DFT results

MnCuGaAl (Pmmm) | DFT-r2SCAN | magnetic moment at the Mn site: 3.20 μ_B | magnetic moment at the Cu site: -0.04 μ_B | magnetic moment at the Ga site: -0.09 μ_B | magnetic moment at the Al site: -0.09 μ_B
V₂AmO₅ (Pmmn, #59) | r2SCAN+U | magnetic moment at the Am site: 5.78 μ_B | magnetic moment at the V site: 0.96 μ_B
C₂₂H₂₄N₄NiO₈ (P-1, #2) | r2SCAN+rVV10 | magnetic moment at the Ni site: 1.68 μ_B
PtPdCoV (I-4m2, #119) | DFT-r2SCAN | magnetic moment at the V site: -1.50 μ_B | magnetic moment at the Co site: 1.89 μ_B | magnetic moment at the Pd site: 0.11 μ_B | magnetic moment at the Pt site: 0.08 μ_B
MgMnTi(PO4)3 (Cc) | r2SCAN+U | magnetic moment at the Mn site: 3.29 μ_B
FeCrV₄ (P4/mmm, #123) | DFT-r2SCAN | magnetic moment at the Cr site: 0.95 μ_B | magnetic moment at the Fe site: -1.97 μ_B
MnCo2 (Cmcm) | DFT-r2SCAN | magnetic moment at the Mn site: 3.36 μ_B
Li2TlCeBr6 (R3) | r2SCAN+U | magnetic moment at the Ce site: 1.01 μ_B
Fe₉V₂Zr (R-3m, #166) | DFT-r2SCAN | magnetic moment at the Zr site: -0.48 μ_B | magnetic moment at the V site: -2.31 μ_B
Rb2K3PuO6 (C2/m) | DFT-r2SCAN | magnetic moment at the Pu site: 1.20 μ_B
CoLu₆Br₁₀ (P-1, #2) | r2SCAN+rVV10 | magnetic moment at the Co site: -0.26 μ_B
TlMnP₂O₈ (R-3, #148) | r2SCAN+U | magnetic moment at the Tl site: -0.08 μ_B | magnetic moment at the Mn site: 2.59 μ_B
Pt₂Pd₄Ni (Cmmm, #65) | DFT-r2SCAN | magnetic moment at the Ni site: 1.10 μ_B | magnetic moment at the Pt site: 0.09 μ_B
Pu₂PdKSe₄ (Cmcm, #63) | r2SCAN+rVV10 | magnetic moment at the Pd site: -0.22 μ_B | magnetic moment at the Pu site: 4.71 μ_B
Zn₂PuP₂ (P-3m1, #164) | DFT-r2SCAN | magnetic moment at the Pu site: 5.10 μ_B
Sc2Co3Ni (R-3m) | DFT-r2SCAN | magnetic moment at the Sc site: -0.33 μ_B | magnetic moment at the Co site: 1.56 μ_B
La5Sc4 (I4/mmm) | DFT-r2SCAN | magnetic moment at the Sc site: 0.41 μ_B
Fe₂Mo₃N (P4₁32, #213) | DFT-r2SCAN | magnetic moment at the Mo site: -0.07 μ_B | magnetic moment at the Fe site: 2.71 μ_B
CeBr₂Cl (P2₁/m, #11) | r2SCAN+U | magnetic moment at the Ce site: 0.99 μ_B
CrSe₃O₉ (Cc, #9) | DFT-r2SCAN | magnetic moment at the Cr site: 1.66 μ_B
NiCoCr₂Ta₂ (Amm2, #38) | DFT-r2SCAN | magnetic moment at the Co site: 1.28 μ_B | magnetic moment at the Ni site: 0.15 μ_B
TiNb3Cr8 (P3m1) | DFT-r2SCAN | magnetic moment at the Ti site: 0.07 μ_B
MnPaH₅ (Immm, #71) | DFT-r2SCAN | magnetic moment at the Pa site: 0.46 μ_B | magnetic moment at the Mn site: -0.50 μ_B
CrCo3Ni12 (P4/mmm) | DFT-r2SCAN | magnetic moment at the Cr site: 2.65 μ_B
WGdO₄I (C2/m, #12) | DFT-r2SCAN | magnetic moment at the Gd site: 6.87 μ_B
CuTi₄C₂S (P-6m2, #187) | DFT-r2SCAN | magnetic moment at the Cu site: 0.08 μ_B
AgPt₂Fe (R-3m, #166) | DFT-r2SCAN | magnetic moment at the Fe site: 3.27 μ_B | magnetic moment at the Pt site: 0.29 μ_B
VCaP₄O₁₂ (C2/c, #15) | r2SCAN+U | magnetic moment at the V site: 2.27 μ_B
CrMn₂Na₃Te₆ (C2/m, #12) | r2SCAN+rVV10 | magnetic moment at the Mn site: 4.16 μ_B | magnetic moment at the Cr site: 3.19 μ_B
UMnTe₃ (Cmcm, #63) | r2SCAN+rVV10 | magnetic moment at the Mn site: 4.28 μ_B | magnetic moment at the U site: 2.47 μ_B
RuICl2 (Cmcm) | r2SCAN+rVV10 | magnetic moment at the Ru site: 0.15 μ_B | magnetic moment at the I site: 0.03 μ_B
Ag2MgSbSe4 (I-4) | r2SCAN+rVV10 | magnetic moment at the Sb site: 0.05 μ_B | magnetic moment at the Se site: 0.08 μ_B